Computed values

Formula & Symmetry & Method & Result \\
\hline
tetragonal SnBaO$_2$ & P4mm & r²SCAN+rVV10 & unit-cell volume 72.04 Å³; number of atoms in the cell 4 \\
tetragonal Ru$_2$LaSi$_2$N & I4/mmm & SevenNet-l3i5 (machine-learned potential) & unit-cell volume (Z = 2) 199.3 Å³ \\
rhombohedral AgCu$_3$ScMg & R3m & PET-OMat-S (machine-learned potential) & unit-cell volume (hexagonal axes, Z = 3) 285.2 Å³; volume per atom 15.85 Å³ \\
Be2Zn3S3Te2 & R3m & DFT (r2SCAN) & cell volume (hexagonal axes) 628.7 Å³; number of atoms in the cell 30; volume per atom 20.96 Å³ \\
hexagonal ordered Hf$_{1.5}$Zr$_{0.5}$CN & P$\bar{6}$m2 & DFT-LDA & unit cell volume 93.75 Å³; number of atoms in the cell 8; volume per atom 11.72 Å³ \\
Cu3Au-type MgPt$_3$ & - & hybrid DFT (HSE06) & volume of the unit cell (4 atoms) 60.16 Å³ \\
Al$_2$CaO$_4$-II & - & r²SCAN+rVV10 & unit-cell volume 691.0 Å³; number of formula units Z 8 \\
orthorhombic AgCu$_2$Hf$_3$ & Cmm2 & DFT (PBEsol) & unit-cell volume (Z = 4) 412.7 Å³; volume per atom 17.19 Å³ \\
Nb4NiPt3 & Fmm2 & DFT (PBEsol) & conventional cell volume 494.1 Å³; number of atoms in the cell 32 \\
monoclinic Cd$_3$TlCl$_7$ & C2/m & r²SCAN+rVV10 & unit cell volume 537.7 Å³; number of atoms in the cell 22 \\
B2 AgMg & Pm$\bar{3}$m & DFT (r2SCAN) & unit cell volume 35.93 Å³; number of atoms in the cell 2; volume per atom 17.97 Å³ \\
hexagonal PtCoFe$_2$ & P$\bar{6}$m2 & MACE-MPA-0 (machine-learned potential) & cell volume 52.23 Å³; number of atoms in the cell 4 \\
rhombohedral NiGeO$_3$ & R$\bar{3}$ & hybrid DFT (HSE06) & conventional cell volume (hexagonal axes, 30 atoms) 287.7 Å³; volume per atom 9.590 Å³ \\
cubic Hf$_3$N$_4$ & I$\bar{4}$3d & hybrid DFT (HSE06) & volume of the unit cell (Z = 4) 300.2 Å³ \\
V5Mo & P-3m1 & MS0 & cell volume 81.69 Å³; number of formula units Z 1 \\
monoclinic Mo$_2$SiO$_6$ & C2/m & DFT (r2SCAN) & cell volume (36 atoms) 401.4 Å³ \\
tetragonal MgLiH$_2$ & P4/mmm & LAK & cell volume V 48.72 Å³; number of formula units Z 1; volume per atom 12.18 Å³ \\
RbK3Pd2As2 & Pm & r²SCAN+rVV10 & unit cell volume (8 atoms) 223.3 Å³ \\
orthorhombic NbTa$_2$C$_3$ & Pmc2$_1$ & MACE-MPA-0 (machine-learned potential) & unit cell volume (12 atoms) 147.5 Å³ \\
monoclinic C$_{18}$H$_{15}$NO$_2$ & P2$_1$ & MACE-MPA-0+D3(BJ) (machine-learned potential) & cell volume V 701.3 Å³; number of formula units Z 2 \\
monoclinic In$_2$Ag$_2$GeS$_6$ & Cc & DFT (r2SCAN) & unit cell volume (44 atoms) 1038 Å³ \\
Y11Ga20AlO48 & C2 & r²SCANh & unit-cell volume 1834 Å³; number of atoms in the cell 160; volume per atom 11.46 Å³ \\
orthorhombic Ag$_4$V$_3$Hf$_3$ & Amm2 & DFT (r2SCAN) & volume of the conventional unit cell 346.4 Å³; number of formula units Z 2 \\
orthorhombic ZnSrTe$_2$ & P2$_1$2$_1$2$_1$ & DFT (r2SCAN) & volume of the unit cell (Z = 4) 586.6 Å³; volume per atom 36.66 Å³ \\
tetragonal AlTl$_2$Ge$_3$SiBO$_{12}$ & I$\bar{4}$ & DFT (r2SCAN) & unit cell volume 2346 Å³; number of atoms in the cell 160 \\
NiBe2Al4 & Cmcm & DFT (PBEsol) & unit cell volume 353.6 Å³; number of atoms in the cell 28; volume per atom 12.63 Å³ \\
CaPtAuAl2 & P4/nmm & DFT (r2SCAN) & unit cell volume (Z = 2) 194.2 Å³; volume per atom 19.42 Å³ \\
tetragonal ordered Si$_{0.5}$Sn$_{0.5}$ & I$\bar{4}$m2 & DFT-LDA & cell volume 83.41 Å³; number of atoms in the cell 4; volume per atom 20.85 Å³ \\
Zn2SnGeN4 & Pc & DFT (PBE) & unit-cell volume 205.3 Å³; number of formula units Z 2 \\
orthorhombic Cu$_4$Hf$_3$Si$_4$ & Immm & DFT (r2SCAN) & volume of the conventional unit cell (22 atoms) 319.2 Å³ \\
Y2Rh3ZnSi4 & P-4m2 & DFT (r2SCAN) & unit cell volume 166.0 Å³; number of atoms in the cell 10; volume per atom 16.60 Å³ \\
tetragonal TlRb$_2$PO$_4$ & I$\bar{4}$2m & DFT (PBEsol) & conventional cell volume (Z = 2) 308.9 Å³ \\